Computed values

Compound  Symmetry  Method  Remark  Result  lab value
Ge3Pt2  No. 62  r²SCAN with spin–orbit coupling  The undoped crystal's own electrons and holes change the coefficient by 10 μV/K or more up to 10²¹ per cm³ at 300 K, up to 10²¹ at 600 K and up to 10²¹ at 900 K, and the second set's often at heavier doping and lower temperature too. Those values, of which some even have their sign reversed, hang on the overlap, and on giving electrons and holes the same relaxation time  undoped Seebeck coefficient (c, 300 K) -3 μV/K; undoped Seebeck coefficient (c, 600 K) -4 μV/K; undoped Seebeck coefficient (c, 900 K) -2 μV/K  -
iron dibromide  No. 164  rev-vdW-DF2  -  formation energy -0.42 eV per atom  formation enthalpy = -60.02 kcal/mol (298 K)